Formula	Space group	System	Method	Workfunction [eV]
tetragonal CoPd₇	I4/mmm	(114) facet, outermost layer CoPd₇, subsurface CoPd₇	r2SCAN meta-GGA	5.06